Simulation summary

Crystal; Space group; Functional; Result
Ba₂Cd₃Bi₄; Cmce; r2SCAN+rVV10; ρλ along the worst axis 121 ×10⁻¹⁶ Ω m²
ordered PtIn₀.₅Ga₀.₅; Pmmn; r²SCAN; ρλ along the worst axis 23.4 ×10⁻¹⁶ Ω m²
La₄Mg₃Ga; P4/mmm; r²SCAN; ρλ along the worst axis 37.4 ×10⁻¹⁶ Ω m²
TiZn₂Al; P4/mmm; r²SCAN; ρλ along the worst axis 18.1 ×10⁻¹⁶ Ω m²
Hf2Nb4In3C3; C2/c; r²SCAN; ρλ along the worst axis 42.6 ×10⁻¹⁶ Ω m²
FeRh₅; C2/m; r²SCAN; ρλ along the worst axis 10.2 ×10⁻¹⁶ Ω m²
Mg₃NiRu₂Sn₃; P-62m; r²SCAN; ρλ along the worst axis 21.2 ×10⁻¹⁶ Ω m²
TaPtCu; Imm2; r²SCAN; ρλ along the worst axis 28.4 ×10⁻¹⁶ Ω m²
Sr₂Au₅Sn₃; Ibam; r²SCAN; ρλ along the worst axis 29.6 ×10⁻¹⁶ Ω m²
Sr₂Pt₃Ge; R-3m; r²SCAN; ρλ along the worst axis 17.0 ×10⁻¹⁶ Ω m²
Hf3GaCN; P-3m1; r²SCAN; ρλ along the worst axis 62.9 ×10⁻¹⁶ Ω m²
Ni₅Ir₃; Cmmm; r²SCAN; "ρλ along the worst axis 7.76 ×10⁻¹⁶ Ω m²; charge-current spin polarization Pj -18 %"
ScNi₅Zn₇; Imm2; r²SCAN; ρλ along the worst axis 22.2 ×10⁻¹⁶ Ω m²
Hf₆RuIr₅; P2/m; r²SCAN; ρλ along the worst axis 21.0 ×10⁻¹⁶ Ω m²
Sr4Pd3Zn; Pmm2; r²SCAN; ρλ along the worst axis 40.2 ×10⁻¹⁶ Ω m²
Mn₂CoRu; Imm2; r²SCAN; ρλ along the worst axis 42.3 ×10⁻¹⁶ Ω m²
Zr4MnCu3; P4/mmm; r²SCAN; "ρλ along the worst axis 24.9 ×10⁻¹⁶ Ω m²; charge-current spin polarization Pj 43 %"
V₅W₄Al; P4/mmm; r²SCAN; ρλ along the worst axis 62.4 ×10⁻¹⁶ Ω m²
LaAu₂Al; Pnma; r²SCAN; ρλ along the worst axis 25.0 ×10⁻¹⁶ Ω m²
MgAu6Zn12; R-3; r²SCAN; ρλ along the worst axis 16.4 ×10⁻¹⁶ Ω m²
CaIrPtGa2; P4/nmm; r²SCAN; ρλ along the worst axis 29.7 ×10⁻¹⁶ Ω m²
HfAu4; I4/m; r²SCAN; ρλ along the worst axis 29.1 ×10⁻¹⁶ Ω m²
Sc₃Zr₄TaN₈; R-3m; r²SCAN; ρλ along the worst axis 11.7 ×10⁻¹⁶ Ω m²
CaMg₂Zn₆; P6/mmm; r²SCAN; ρλ along the worst axis 13.6 ×10⁻¹⁶ Ω m²
Sc₂PdCu₂; P4/mbm; r²SCAN; ρλ along the worst axis 12.4 ×10⁻¹⁶ Ω m²
CoPd₂Se₄; Imma; r²SCAN; ρλ along the worst axis 26.5 ×10⁻¹⁶ Ω m²
Ta₃Nb₈Pt₂; P-1; r²SCAN; ρλ along the worst axis 17.2 ×10⁻¹⁶ Ω m²
Ir₆Zn₅Ge; Cmmm; r²SCAN; ρλ along the worst axis 10.5 ×10⁻¹⁶ Ω m²
MoRh₅; Cmmm; r²SCAN; ρλ along the worst axis 11.1 ×10⁻¹⁶ Ω m²
ScFeGa5; P4/mmm; r²SCAN; ρλ along the worst axis 30.0 ×10⁻¹⁶ Ω m²
Sr₃Ag₂Au₉; Immm; r²SCAN; ρλ along the worst axis 33.8 ×10⁻¹⁶ Ω m²
RhPt₆Cu₂; P4₂/mnm; r²SCAN; ρλ along the worst axis 13.7 ×10⁻¹⁶ Ω m²